We ran r²SCAN on MgY2S3 (P-3m1, no. 164) and found that its V/N is 20.1 A^3/atom.
When MnLiPO4 (0 1 0) (Cmcm, no. 63) (top layer a half-occupied layer of O, then Li) is calculated with r²SCAN+U, the sphere-integrated magnetisation of the outermost manganese atoms is 4.18 μB.
When Br replacing Se in ullmannite-type IrSbSe (P213, no. 198) is calculated with HSE06 (remark: further charges may be stable), the (0/+) CTL above the VBM is 1.87 eV and the (0/+) CTL below the CBM is 0.04 eV.
We ran r²SCAN on CdGeTeO6 (P312) and found that its reciprocal of the direction-averaged inverse hole effective mass is 1.193 m0, its G_VRH is 61.39 GPa, its VRH Young's modulus is 160.5 GPa, its C11 is 309.8 GPa and its C12 is 143.3 GPa.
We ran r²SCAN + SOC on n-type carriers in Sn4Ca3SrO12 (Pm, no. 6) and found that its peak relaxation-time-normalized power factor at 300 K is 2.6 ×10¹⁰ W/(m K² s), its peak relaxation-time-normalized power factor at 600 K is 7.4 ×10¹⁰ W/(m K² s) and its peak relaxation-time-normalized power factor at 900 K is 13 ×10¹⁰ W/(m K² s).
When Al replacing Si in Sc2BaSi3O10 (P21/m, no. 11) (atomic position 2e: 0.43, 0.25, 0.01) is calculated with r²SCAN with HSE06 band edges (remark: further charges may be stable), the PL FWHM (300 K, electron capture, initial charge 0) is 0.75 eV.
When AlCuKF6 (Pnma, no. 62) is calculated with r²SCAN+U, the convex hull distance ΔE_hull is 0.0 meV/atom and the mass per unit volume is 3.55 g/cc.
When Cu3ZnW4O16 (P1) is calculated with r²SCAN, the convex hull distance ΔE_hull is 7 meV/atom, the cohesive energy (E_coh) is 5.65 eV/atom, the mass per unit volume is 7.80 g/cc, the formation enthalpy with spin-orbit coupling is -1.868 eV/atom and the spin-orbit-corrected cohesive energy E_coh is 5.58 eV/atom.
We ran r²SCAN on wurtzite-stannite SnCdCu2S4 and found that its specific heat cv at 298 K is 0.377 J/g·K.
When La on Ca's site in CaAl2O4 (P21/m) (in the growth that favours it most) is calculated with r²SCAN with HSE06 band edges (remark: further charges may be stable), the formation energy with the Fermi level at midgap is 0.04 eV.
When MnNiRb2Se4 (Fddd, no. 70) is calculated with r²SCAN+rVV10, the calculated VBM–CBM gap is 0.00 eV.
We ran rVV10 on P replacing S (site 3 of 4) in TaZr2HfS8 (C2/m, no. 12) (1/16 substitution) and found that its N(E) within ~0.4 eV of EF is 0.347 states/eV per atom.
We ran r²SCAN on SiB2N3 (P-6, no. 174) and found that its formation energy is -1.19 eV/atom.
We ran r²SCAN+rVV10 on BeCs2Br4 (Pnma, no. 62) and found that its convex hull distance ΔE_hull is 0.0 meV/atom, its cohesive energy (E_coh) is 3.38 eV/atom and its mass per unit volume is 4.09 g/cc.
We ran r²SCAN on Ga2Cu3Pd4 (P-3m1, no. 164) and found that its EFG tensor eigenvalue Vzz for Ga is 2.42 ×10²¹ V/m², its electric field gradient asymmetry η at the gallium nucleus is 0.00, its magnitude of the Ga quadrupole coupling constant is 10.0 MHz and its highest ν_NQR(Ga) is 5.00 MHz.
When tephroite (Mn2SiO4) is calculated with HSE06, the calculated direct band gap is 3.79 eV.
We ran r²SCAN on Lu3Y13O24 (P1) and found that its αe is 1.88, its electron polaron binding energy is 139 meV, its e⁻ polaron eff. mass is 0.77 m0, its valence-band Fröhlich constant is 7.46 and its average longitudinal optical (LO) phonon energy is 72 meV.
When BeMg2SiBPN6 (P1, no. 1) is calculated with r²SCAN, the shear modulus is 145 GPa and the modulus of elasticity is 358 GPa.
When P63mc CdS(10-10) on P4mm BaTiO3(100) is calculated with r²SCAN+rVV10 with HSE06 band edges, the valence band offset ΔEv (positive if lower in BaTiO3) is 1.55 eV and the conduction band offset ΔEc (positive if lower in BaTiO3) is 0.45 eV.
When AuInGa2 (R3m) is calculated with r²SCAN, the hyperbolic spectral bandwidth Δ(ħω) is 0.00 eV and the ⟨ε2^inter⟩ (800–2500 nm) is 53.
When Ti10BSb6 (P-31m, no. 162) is calculated with r²SCAN, the V/N is 17.7 A^3/atom.
We ran r²SCAN on Co2GdSi2 (I4/mmm, no. 139) and found that its σ_abs/V for a small spherical nanoparticle in water at λ = 400–700 nm is 17 μm²/μm³ and its σ_abs/V for a small spherical nanoparticle in water at λ = 700–1350 nm is 6.9 μm²/μm³.
We ran r²SCAN+rVV10 shifted to the HSE06 gap on Cs3Rb3Bi2 (P3m1) and found that its n(E ⊥ c) at 589 nm is 2.35 and its refractive index along the c axis at 589 nm is 2.55.
We ran r²SCAN on V2La3N6 (I4/mmm, no. 139) and found that its one-dimensional r.m.s. amplitude of vibration of lanthanum atoms at 298 K is 0.065 Å, its one-dimensional r.m.s. amplitude of vibration of vanadium atoms at 298 K is 0.061 Å and its one-dimensional r.m.s. amplitude of vibration of nitrogen atoms at 298 K is 0.077 Å.
We ran r²SCAN on Mg9Sr8Na7 (R-3m, no. 166) and found that its formation energy is -0.04 eV/atom.
We ran r²SCAN+rVV10 shifted to the HSE06 gap on SnBa5Te6 (C2/m, no. 12) and found that its calculated offset of the absorption onset above the band gap is 0.30 eV, its E_onset (direct absorption, α = 10/μm) is 3.07 eV, its absorption coefficient at 589 nm from direct transitions is 0.00 per μm and its ideal solar cell efficiency for a 0.5 μm thick absorber with direct absorption only is 9.1 %.
We ran r²SCAN on Ni6Sc3P5 (Pmmn, no. 59) and found that its mean Sc Bader volume is 10.3 Å^3, its mean Ni Bader volume is 11.6 Å^3 and its mean P Bader volume is 16.7 Å^3.
We ran LDA on Li2GeO3 (P212121, no. 19) (remark: doubtful: it includes the strain energy of another functional's geometry) and found that its formation energy is -2.14 eV/atom.
We ran r²SCAN on Rh2BaAsP (Cmcm, no. 63) and found that its orbital-resolved DOS at EF for Ba 5d (eV⁻¹ per Ba atom) is 0.34, its orbital-resolved DOS at EF for Rh 4d (eV⁻¹ per Rh atom) is 0.52, its orbital-resolved DOS at EF for As 4s (eV⁻¹ per As atom) is 0.026, its orbital-resolved DOS at EF for As 4p (eV⁻¹ per As atom) is 0.33 and its orbital-resolved DOS at EF for P 3p (eV⁻¹ per P atom) is 0.20.
We ran r²SCAN+rVV10 with HSE06 band edges on a Ge-on-Cd antisite defect in chalcopyrite CdGeAs2 (under the most favorable growth conditions for the defect) (remark: further charges may be stable) and found that its defect formation energy at the valence band maximum (q = +2) is 0.40 eV and its defect formation energy at the valence band maximum (q = +1) is 0.78 eV.
We ran r²SCAN on a neutral Al vacancy in Al3Zr4C6 (P63/mmc, no. 194) (Wyckoff 4f, x = 1/3, y = 2/3, z = 0.69, aluminum-rich growth) and found that its defect formation energy is 3.10 eV.
We ran r²SCAN with HSE06 band edges on a HfGe/CdTe(001) Schottky junction (remark: this method failed its lab check) and found that its barrier height ΦBn is 0.64 eV and its barrier height ΦBp is 0.61 eV.